Crystal, Space group, Case, Theory, Remark, Result
AlMoV2, P42/mmc, "W_Mo defect, W doping level: 25%", rVV10, -, density of electronic states g(E) within roughly 0.4 eV on either side of the Fermi level 1.175 states/eV per atom
Au3Hf3Ir2, P-62m, "neutral Hf_Ir defect, 24-atom supercell", DFT-HSE06, doubtful, density of electronic states g(E) within roughly 0.4 eV on either side of the Fermi level 0.424 states/eV per atom
AlCoFe7Nb3, P3m1, -, DFT-r2SCAN, not the ground state, density of electronic states g(E) within roughly 0.4 eV on either side of the Fermi level 0.786 states/eV per atom; spin polarization around the Fermi energy 18.86 %; largest local magnetic moment (spin contribution) 2.562 μ_B
Ca3PtSr, Pm-3m, "neutral Va_Sr defect, 40-atom supercell", DFT-PBEsol, -, density of electronic states g(E) within roughly 0.4 eV on either side of the Fermi level 0.687 states/eV per atom
Co3FePd, P1, "chemically ordered, P1", DFT-HSE06, -, density of electronic states g(E) within roughly 0.4 eV on either side of the Fermi level 0.317 states/eV per atom; spin polarization around the Fermi energy -36.66 %; largest local magnetic moment (spin contribution) 3.291 μ_B
SZr2, P-3m1, -, DFT-r2SCAN, -, density of electronic states g(E) within roughly 0.4 eV on either side of the Fermi level 0.436 states/eV per atom
BC2Hf6, P-31c, -, DFT-PBEsol, -, density of electronic states g(E) within roughly 0.4 eV on either side of the Fermi level 0.735 states/eV per atom; energy relative to the P-31m ordering with 67% unlike pairs 1.567 meV per atom
Cd4FeOTe2Se2, C2, -, SCAN+rVV10, "doubtful: the run may have ended in a false, metastable or unconverged electronic or spin state", density of electronic states g(E) within roughly 0.4 eV on either side of the Fermi level 0.126 states/eV per atom; spin polarization around the Fermi energy -82.84 %
Nb4Ta2W, C2/m, -, DFT-r2SCAN, -, density of electronic states g(E) within roughly 0.4 eV on either side of the Fermi level 1.166 states/eV per atom; WNb6–WTa6 mixing energy (C2/m endmembers as reference) -1.691 meV per atom
PtPdSi, Pnma, "neutral Si vacancy, 24-atom cell", DFT-PBEsol, -, density of electronic states g(E) within roughly 0.4 eV on either side of the Fermi level 0.339 states/eV per atom
Al6Co3NiRu2, Pmmm, "Ge_Al defect (next to 6 Al, 4 Co, 2 Ni and 2 Ru), sublattice concentration 1/12", DFT-PBEsol, -, density of electronic states g(E) within roughly 0.4 eV on either side of the Fermi level 0.443 states/eV per atom
InPb2Pd9, P-3m1, -, DFT-PBEsol, -, density of electronic states g(E) within roughly 0.4 eV on either side of the Fermi level 0.656 states/eV per atom